According to vdW-DF-C09, Pb<sub>3</sub>Ru<sub>4</sub>Mn (I4/mmm, #139) has a magnetic moment per formula unit of 0.00 μB.

At the HISS level, Pd<sub>3</sub>EuB (Pm-3m, #221) (remark: other calculations of this phase find no net moment) shows a total spin moment of 7.51 μB per formula unit.